Ba14Rh3Au6 (#8) by DFT (r2SCAN) → resistivity times mean free path along worst axis 83.6 ×10⁻¹⁶ Ω m²
Zr3SeTe5 (#156), +0.8% isotropic strain within the (0001) plane by r2SCAN+D3(BJ) → strain normal to the (0001) plane -0.366 %
VWSe2S2 (#187), at 300 kelvin by r2SCAN+rVV10 → lattice thermal conductivity (a) 83 W/(m K), lattice thermal conductivity (b) 83 W/(m K), lattice thermal conductivity (c) 1.8 W/(m K)
InV(PO4)2 (C2/m) by r2SCAN+U → volume 11.4 Å³ per atom
Fe2SiB2 (#127) by DFT (r2SCAN) → largest atomic moment 1.59 μB, magnetisation 0.88 T, size of the spin polarisation at Fermi level 32 %, lead of parallel spins over the best other order 36 meV per magnetic atom
Li3AsSe4 (#31) by r2SCAN shifted to the HSE06 gap → refractive index at 589 nm (along a) 2.42, refractive index at 589 nm (along b) 2.48, refractive index at 589 nm (along c) 2.45
BiMg2ScO6 (R3), holes by HSE06 + spin-orbit coupling → highest power factor over relaxation time (300 K) 26 ×10¹⁰ W/(m K² s), highest power factor over relaxation time (600 K) 34 ×10¹⁰ W/(m K² s), highest power factor over relaxation time (900 K) 34 ×10¹⁰ W/(m K² s)
CrPd2Pt8 (C2/m) by DFT (r2SCAN) (remark: metallic, and in good metals electrons carry most of the heat) → bulk over shear modulus 3.27, longitudinal sound speed 4.30 km/s, transverse sound speed 2.00 km/s, mean sound speed 2.26 km/s, Debye temperature 272 K, minimum lattice thermal conductivity 0.76 W/(m K)
Ac2HgF8 (#12) by DFT (r2SCAN) → nearest neighbours (Hg–F) 2.17 Å, nearest neighbours (Ac–F) 2.47 Å
Sr2GdOsO6 (#12) by DFT (r2SCAN) → volume 14.1 Å³ per atom
Y3Mg2Rh3Zn (Amm2) by DFT (r2SCAN) → resistivity times mean free path along worst axis 22.4 ×10⁻¹⁶ Ω m²
RbCrSn2Cl8 (P-1) by r2SCAN+U+rVV10 → field gradient Vzz (Rb) 3.89 ×10²¹ V/m², field gradient's asymmetry (Rb) 0.54, quadrupole coupling size (Rb) 12.6 MHz, highest NQR line (Rb) 6.58 MHz, field gradient Vzz (Cr) 1.77 ×10²¹ V/m², field gradient's asymmetry (Cr) 0.48
ordered Mg0.5Cd0.5S (#122) by TPSS → computed band gap 2.38 eV
orthorhombic germanium selenide, bismuth-for-selenium substitution, site fraction 1/16 by hybrid DFT (HSE06) (remark: doubtful: it includes the strain energy of another functional's geometry) → substitution energy 1.94 eV
Fm-3m HoAs(100) on R-3m CaCN2(01-12) by r2SCAN+rVV10 → shortest distance across 2.37 Å, interface dipole 1.32 eV
ZnO(10-10)–Ta2Si interface by DFT (r2SCAN) → interface energy -1.49 J/m²
Nb2IrS6 (#12), isolated sheet, 1 ML by r2SCAN+D3(BJ) → cleavage energy 0.41 J/m²
Zn3BeS4 (#121), conduction-band electrons by r2SCAN + spin-orbit coupling → highest power factor over relaxation time (300 K) 6.6 ×10¹⁰ W/(m K² s), highest power factor over relaxation time (600 K) 24 ×10¹⁰ W/(m K² s), highest power factor over relaxation time (900 K) 48 ×10¹⁰ W/(m K² s)
RbHgGaF6 (#149) by DFT (r2SCAN) → volume 18.2 Å³ per atom
Mn2Pt5Ge (#55) by DFT (r2SCAN) → field gradient Vzz (Mn) 1.59 ×10²¹ V/m², field gradient's asymmetry (Mn) 0.73, quadrupole coupling size (Mn) 12.6 MHz, highest NQR line (Mn) 3.50 MHz, field gradient Vzz (Ge) 6.84 ×10²¹ V/m², field gradient's asymmetry (Ge) 0.13
Ba3YHf2O9 (#164) by DFT (r2SCAN) → mean Bader basin volume (Ba) 23.4 Å³, mean Bader basin volume (Y) 11.7 Å³, mean Bader basin volume (Hf) 9.8 Å³, mean Bader basin volume (O) 14.5 Å³
GdRe4Si2 (#58) by DFT (r2SCAN) → highest phonon frequency 434 cm-1, mean phonon frequency 210 cm-1, Debye temperature of the mean phonon frequency 403 K, widest phonon gap 80 cm-1, zero point energy 39.1 meV/atom, isochoric specific heat at 298 K 0.164 J/(g K)
(110) HfGe surface (#225), top layer a half layer of HfGe, then HfGe by DFT (r2SCAN) → outer atoms move out from slab middle (Hf) -0.35 Å, outer atoms move out from slab middle (Ge) 0.08 Å
Ba2CuAuO4 (#123), neutral copper monovacancy, 32-atom host supercell by hybrid DFT (HSE06) → density of states within about 0.4 eV of the Fermi level 0.332 states/eV per atom, spin polarisation near the Fermi level -93.92 %, largest spin moment on one atom 0.690 μB